Computed values

CuZn5O6 (Cm); PBEsol+U (remark: another spin order may be lower); total magnetization per formula unit: 1.00 Bohr magnetons
LiPt2O3 (R-3m); r²SCAN; magnetic moment: 0.00 μB per formula unit
Tc2Os (P6_3/mmc); r²SCAN; total spin moment: 0.00 μB per formula unit
K2NbVO6 (Amm2); r²SCAN; net moment: 0.00 μB/formula unit